First-principles data

When tetragonal LiNdTiO₄ (P4/nmm) is calculated with DFT-r2SCAN (remark: with most of the surface rearranged), the elongation of the equilibrium crystal shape is 1, the Wulff shape flatness is 1.13, the area fraction of the dominant facet family in the Wulff shape is 52 %, the weighted surface energy of the Wulff shape is 1.05 J/m², the formation energy at a particle size of 5 nm is -3.186 eV per atom and the sphericity (Wulff construction) is 0.92.